Computed values

* ZrY4N5 (I4/m): phonons alone in r2SCAN, at 300 K electron MFP at 300 K 10.8 nm, phonon-limited electrical resistivity at 300 K 23.08 μΩ cm